First-principles data

1. GaZn2PN4 in I-4, V_Zn, Wyckoff position 2c at (0, 0.5, 0.25), chemical potentials set by the host's decomposition phases: r2SCAN with HSE06 band edges (remark: further charges may be stable) formation energy at the VBM for charge state +2 5.51 eV, formation energy at the VBM for charge state -1 5.77 eV, formation energy at the VBM for charge state -2 7.20 eV
2. MgxZn1−xTe (x = 0.489) in F-43m, configurationally random alloy: HSE06 calculated VBM–CBM gap 2.68 eV
3. alpha-lanthanum metal: r2SCAN 5d-projected electron count per La site in the occupied bands 2.3, occupied La 5d band center relative to the Fermi level -0.92 eV, 4f-projected electron count per La site in the occupied bands 0.1, occupied La 4f band center relative to the Fermi level -0.60 eV
4. BaCl2·H2O in Pnma, electrons as charge carriers: r2SCAN + SOC S at carrier concentration 1e+18 cm⁻³ and T = 900 K -597 μV K⁻¹, S at carrier concentration 1e+19 cm⁻³ and T = 900 K -401 μV K⁻¹, S at carrier concentration 1e+20 cm⁻³ and T = 900 K -220 μV K⁻¹, S at carrier concentration 1e+21 cm⁻³ and T = 900 K -91 μV K⁻¹
5. Sr2FeCuP2 in P-6m2: r2SCAN (remark: not the ground state) average DOS within approximately ±0.2 eV of the Fermi level 0.567 states/eV per atom, spin polarisation near the Fermi level -60.76 %, Hill shear modulus 42.88 GPa, Young's modulus (Voigt–Reuss–Hill average) 105.9 GPa, second-order elastic constant C11 145.6 GPa, second-order elastic constant C12 44.35 GPa
6. hexagonal Dy(10-10)/cubic ZnSe(110) stack, fit 2: r2SCAN+rVV10 (remark: this method failed a lab check: work of separation) work of interfacial separation 1.97 J/m2
7. Sc2(CO3)3 in I213, electrons: HSE06 + SOC (remark: The electrons are so heavy that they may hop rather than move in bands, which the calculation assumes) maximum PF/τ at 300 K 12 ×10¹⁰ W/(m K² s), maximum PF/τ at 600 K 12 ×10¹⁰ W/(m K² s), maximum PF/τ at 900 K 10 ×10¹⁰ W/(m K² s)
8. YHf3Al8 intermetallic in R3m: r2SCAN atomic volume 17.8 Å³/atom